Computed values

[DFT (PBEsol)] TlBaGeH [P3m1, no. 156]: theoretical density = 7.09 g/cm³
[DFT (r2SCAN)] Ca2Pd [I4/mmm]: theoretical density = 3.64 g/cm³, energy relative to competing phases = 63 meV/atom, cohesive energy per atom = 3.23 eV atom⁻¹, electronic density of states at the Fermi level N(E_F) = 0.51 per eV per atom
[vdW-DF-cx] PoSe2 [P-3m1, no. 164]: theoretical density = 7.22 g/cm³, energy relative to competing phases = -67 meV/atom
[DFT (PBE)] TiOBr [Pmmn]: theoretical density = 3.82 g/cm³, energy relative to competing phases = 27 meV/atom, cohesive energy per atom = 5.40 eV atom⁻¹, electronic density of states at the Fermi level N(E_F) = 0.64 per eV per atom [lab value: density 4.24 g/cm³ (orthorhombic, X-ray diffraction)]